DFT results

We ran DFT (PBEsol) on Cd3PBrI2 in Pm (on the lattice of Cd3PClI2) and found that its lowest optical phonon frequency at Γ (imaginary shown as negative) is 23.24 cm-1.
We ran r²SCAN+rVV10 on bilayer SnSb2Te4 (remark: this method failed a lab check: work of separation) and found that its work of separation is 0.328 J m-2.
We ran r2SCAN meta-GGA on Ba$_{2}$SrPbS$_{4}$ in No. 10 and found that its mean S–neighbor distance (6 nearest neighbors) is 3.110 Å.
We ran r2SCAN meta-GGA on Mg3Ir3Si8 in F-43m and found that its real permittivity ε′ at 633 nm is 5.1 and its imaginary permittivity ε″ at 633 nm is 20.
We ran r2SCAN meta-GGA on Fe$_{5}$Co$_{2}$ in No. 139 and found that its N_3d(E$_{F}$) of Fe in states/(eV·Fe atom) is 0.37 and its N_3d(E$_{F}$) of Co in states/(eV·Co atom) is 0.28.
When quadruple perovskite Fe4Cu3PrO12 is calculated with r²SCAN+U, the conduction-band density-of-states effective mass is 27 mₑ, the effective DOS N$_{c}$ (T = 300 K) is 3.5e+21 cm⁻³, the gap to the next-higher conduction band in the same spin channel is 0.00 eV, the valence-band hole effective mass is 2.2 mₑ, the hole DOS effective mass is 5.5 mₑ and the effective valence band density of states (300 K) is 3.2e+20 cm⁻³.
We ran HSE06 hybrid DFT on Cs2CrAs2 in Ibam and found that its computed band gap in one spin channel is 2.48 eV.
When Ba$_{4}$SSe$_{3}$ in No. 65 is calculated with HSE06 hybrid DFT, the computed min. direct gap is 2.881 eV.
We ran r²SCAN+rVV10 on TlMgScCl$_{6}$ in No. 163 and found that its bulk modulus is 22 GPa.
In the lab, bulk AgF (Fm-3m) shows a smallest direct gap of 4.63 eV (single crystal, direct transition at zone centre). We ran DFT-LDA on the (001) surface of rock-salt AgF in Fm-3m (4.9 Å film) (remark: doubtful: the gap is so narrow that the bands may be crossed or inverted) and found that its computed min. direct gap is 1.157 eV.
We ran r2SCAN meta-GGA on barium in No. 63 and found that its average QTAIM atomic volume of Ba is 66.1 Å^3.
When InLiO$_{2}$ in No. 194 is calculated with DFT (PBEsol), the V/N is 13.4 Å3/atom.
When Y2AsP in P4/mmm is calculated with HSE06 hybrid DFT, the computed energy gap is 0.00 eV.
When SrCa$_{2}$(PO$_{4}$)$_{2}$ in No. 166 is calculated with r²SCAN shifted to the HSE06 gap, the ordinary-ray index of refraction at a wavelength of 589 nm is 1.72 and the refractive index along the c axis at 589 nm is 1.73.
When FeSn$_{2}$V$_{3}$(PO$_{4}$)$_{6}$ in No. 1 is calculated with r²SCAN+U shifted to the HSE06 gap, the n (λ = 589 nm, E at 49° to b) is 2.14, the 589 nm refractive index for polarization 35° off the c-axis is 2.17 and the n(589 nm) at 10° from the a axis is 2.62.
We ran r²SCAN+rVV10 on C6H4Br2S in P21/c and found that its bulk modulus divided by modulus of rigidity is 1.69, its longitudinal sound velocity is 2.85 km s⁻¹, its transverse speed of sound is 1.64 km s⁻¹, its mean sound velocity v$_{m}$ is 1.82 km s⁻¹, its Debye temperature is 225 K and its minimum lattice thermal conductivity is 0.59 W/m·K.